VCrMn₂ (P4/mmm); DFT (r2SCAN); colour parameter L*: 75; colour parameter a*: -3; colour coordinate b*: 1; metric chroma C*ab: 3
Ta5Mn24 (I-43m); DFT (r2SCAN) (remark: metallic, and in good metals electrons carry most of the heat); Pugh's ratio B/G: 1.12; vl: 4.50 km/s; S-wave velocity VS: 2.87 km/s; mean sound velocity vm: 3.15 km/s; Debye temperature: 388 K; κ_min: 0.97 W/m-K
zircon-type ZrSiO₄, yttrium at the zirconium position complexed with fluorine at the oxygen position; hybrid DFT (HSE06) (remark: the host may rearrange around F_O–Y_Zr(-2); the host may rearrange around F_O(-1)); Eb ((F_{O}–Y_{Zr})[2-] formed from F_{O}[-] + Y_{Zr}[-], energy released on pairing): -0.13 eV
YMgScS4 (Imma), at 600 K; DFT (r2SCAN); median mean free path (MFP) of heat-conducting phonons: 50 nm; median vg (heat carriers): 2.9 km/s; median relaxation time τ of the heat carriers: 15 ps
Sc3WB7 (Cmcm); DFT (r2SCAN); Sc 3d orbital occupancy per atom: 1.8; normalized first moment of the occupied Sc 3d projected density of states about EF: -2.70 eV; W 5d orbital occupancy per atom: 4.8; normalized first moment of the occupied W 5d projected density of states about EF: -4.01 eV; B 2p orbital occupancy per atom: 2.6; normalized first moment of the occupied B 2p projected density of states about EF: -4.27 eV
AgFe₂Cl₈ (C2/m); r²SCAN+U+rVV10; electron DOS effective mass: 8.6 m_e; Nc at 300 K: 6.3e+20 per cm³; energy difference from the first conduction band to the next with the same spin: 1.76 eV; hole effective mass mp*: 8.0 m_e; DOS effective mass m*_DOS (holes): 7.7 m_e; effective density of states for holes at T = 300 K: 5.4e+20 per cm³
MgNiAl2 (Cmcm); DFT (r2SCAN); B0: 94 GPa
Pd₈GaAs₂ (Immm); DFT (r2SCAN); colour parameter L*: 81; colour parameter a*: -2; colour coordinate b*: 5; metric chroma C*ab: 6
AgW3O9F (Cc); hybrid DFT (HSE06); calculated minimum direct energy gap: 2.87 eV; calculated band gap including spin-orbit coupling: 2.64 eV; calculated direct gap Eg,dir with spin-orbit coupling included: 2.70 eV
BaPt4B (P6/mmm); DFT (r2SCAN); plasma frequency: 3.33 eV; rms Fermi velocity ⟨v_F²⟩^(1/2): 4.43 ×10⁵ m/s; resistivity–mean free path product (ρλ): 21.3 ×10⁻¹⁶ Ω m²; lowest free-carrier plasma energy: 2.51 eV; ħω_p (max): 4.55 eV; figure of merit ρλ along the optimal transport axis: 11.8 ×10⁻¹⁶ Ω m²
La₄Fe₃Ru (R-3m), double counting: fixed, bands: r2scan, kelvin: 600; r²SCAN+DMFT at 600 K with a fixed double counting; magnetic-ion contribution to the states at the poorer edge of the DMFT gap (0 if there is no gap or a wide band sets it): 0.00 %
Pb₂GeI₆ (R-3m); r²SCAN+rVV10 (remark: has imaginary modes; without LO-TO splitting); highest Γ-point phonon frequency: 164 cm-1
Ba₂Ca₃Pt₂ (C2/m); DFT (r2SCAN); elastic modulus c44: 15.8 GPa; elastic modulus c55: 9.4 GPa; elastic modulus c66: 18.1 GPa; elastic modulus c15: 4.1 GPa; elastic modulus c25: -0.7 GPa; elastic modulus c35: 9.2 GPa
Pd₃P₂Se₆S₂ (P-3m1), holes; HSE06 with spin–orbit coupling; S at carrier concentration 1e+18 cm⁻³ and T = 900 K: 775 μV K⁻¹; S at carrier concentration 1e+19 cm⁻³ and T = 900 K: 577 μV K⁻¹; S at carrier concentration 1e+20 cm⁻³ and T = 900 K: 378 μV K⁻¹; S at carrier concentration 1e+21 cm⁻³ and T = 900 K: 179 μV K⁻¹
InAlSeS₂ (Cmc2₁); DD-RSH-CAM with spin-orbit coupling; calculated bandgap energy: 3.14 eV
LuCuSb₂ (P4/nmm); DFT (r2SCAN); electronic density of states N(EF) with SO coupling: 0.26 per eV per atom
Tl2PbUSe4 (P2/m); r²SCAN+rVV10; magnetisation μ0M: 0.097 T
LaIrSb2 (Cmmm); r²SCAN+rVV10; La 5d orbital occupancy per atom: 2.1; normalized first moment of the occupied La 5d projected density of states about EF: -3.26 eV; La 4f orbital occupancy per atom: 0.2; normalized first moment of the occupied La 4f projected density of states about EF: -2.24 eV; Ir 5d orbital occupancy per atom: 8.2; normalized first moment of the occupied Ir 5d projected density of states about EF: -3.06 eV
LaNiSi₂ (Cmcm); DFT (r2SCAN); ωp: 4.3 eV; rms Fermi velocity: 0.54 ×10⁶ m/s; total DOS at the Fermi level (both spins): 0.43 per eV per atom; λe-ph: 0.41; transport electron-phonon coupling constant: 0.41; energy below which phonons contribute 50% of the transport coupling constant λtr: 24 meV
Ti4Rh4InSb3 (P-43m); DFT (r2SCAN); modulus of elasticity in shear: 49 GPa; modulus of elasticity: 131 GPa
YNpAs₂ (P4/mmm); DFT (r2SCAN); mean net atomic charge of Y from Bader analysis: 1.82 e; mean net atomic charge of Np from Bader analysis: 1.60 e; mean net atomic charge of As from Bader analysis: -1.71 e
In3PAs2 (Imm2), (100) surface, 8.5 Å film; DFT (r2SCAN); surface energy: 0.61 J/m²
amorphous AlNbO4 on GaN; r²SCAN with hybrid band edges (remark: a learned potential made the glass); valence band step from AlNbO₄ to GaN: 1.418 eV
Y3Si5 on Si(110), with segregated As; DFT (r2SCAN); interface energy: 0.797 J/m²
Mn₃Co₂(001) (C2/c), 5.8 Å thick layer; MEAM (force field); surface energy: 1.74 J/m²
Ba5Bi2OS (P4/mmm); r²SCAN+rVV10 shifted to the HSE06 gap; calculated offset of the absorption onset above the band gap: 0.04 eV; optical absorption edge at 10 μm⁻¹ (direct transitions only): 1.81 eV; direct absorption coefficient at 589 nm: 16 per μm; ideal solar cell efficiency η (thickness L = 0.5 μm, direct absorption): 29.3 %
CoRhPd₂As₂ (P-4m2); DFT (r2SCAN); Co–As nearest-neighbor distance: 2.39 Å; Rh–As nearest-neighbor distance: 2.39 Å; Pd–As nearest-neighbor distance: 2.42 Å
MoCo (P4/mmm); hybrid DFT (HSE06); average volume per atom: 12.4 Å³ per atom
La2PdSi2 (C2/m); DFT (r2SCAN); plasma frequency: 1.68 eV; rms Fermi velocity ⟨v_F²⟩^(1/2): 2.61 ×10⁵ m/s; resistivity–mean free path product (ρλ): 50.7 ×10⁻¹⁶ Ω m²; lowest free-carrier plasma energy: 1.30 eV; ħω_p (max): 1.97 eV; figure of merit ρλ along the optimal transport axis: 41.9 ×10⁻¹⁶ Ω m²
lanthanum oxyiodide (R-3m); DFT (r2SCAN); magnetic moment: 0.00 μB/atom
Ba2LaRuO6 (P-1), Rb substituting for Ba, 1 in 6; hybrid DFT (HSE06) (remark: not the ground state; doubtful: it includes the strain energy of another functional's geometry); substitution energy E_sub: 4.45 eV
Sr₂MnBr₆ (R-3); r²SCAN+rVV10; E_form: -2.17 eV atom⁻¹